Calculated properties

Q: What does r²SCAN give for orthorhombic VCo6Al5 (No. 65)?
A: The conventional cell volume is 276.5 Å³, the number of formula units Z is 2 and the volume per atom is 11.52 Å³.

Q: What does r²SCAN give for CoNi3 (I4/mmm)?
A: The conventional cell volume (8 atoms) is 84.40 Å³.

Task: estimate the SevenNet-l3i5+D3(BJ) (machine-learned potential) result for monoclinic Se5Te (No. 5).
Answer: conventional cell volume 317.0 Å³ and number of formula units Z 2

Q: What does vdW-DF-C09 give for hexagonal zirconium disulfide (No. 186)?
A: The conventional cell volume (6 atoms) is 130.7 Å³.

Task: estimate the r²SCAN result for orthorhombic NaBaB6Se (No. 20).
Answer: conventional cell volume 1067 Å³, number of formula units Z 8 and volume per atom 14.82 Å³

Q: What does r2SCAN+D4 give for σ-Ta2Al (No. 136)?
A: The conventional cell volume is 506.4 Å³ and the number of atoms in the cell is 30.

Q: What does LDA give for orthorhombic Ba4B11O20F (No. 36)?
A: The conventional cell volume is 1663 Å³ and the number of formula units Z is 4.

Q: What does GGA-PBEsol give for ZrTiGeSi3 (C2)?
A: The conventional cell volume is 185.7 Å³ and the number of formula units Z is 2.

Q: What does r2SCAN+rVV10 give for tetragonal K3Mg2Cl7 (No. 139)?
A: The conventional cell volume is 611.0 Å³ and the number of atoms in the cell is 24.

Q: What does r2SCAN+rVV10 give for orthorhombic CaAu2 (No. 74)?
A: The conventional cell volume (Z = 4) is 263.2 Å³.

Task: estimate the GGA-PBEsol result for trigonal TiNb2Al9 (No. 164).
Answer: conventional cell volume (12 atoms) 186.4 Å³

Task: estimate the r²SCAN result for tetragonal CuBe2AlS4 (No. 82).
Answer: conventional cell volume (Z = 2) 260.3 Å³